Calculated properties

tetragonal Sn3ZnO4 [P4mm] by r2SCAN+rVV10 => unit cell volume 136.3 Å³, number of formula units Z 1, volume per atom 17.04 Å³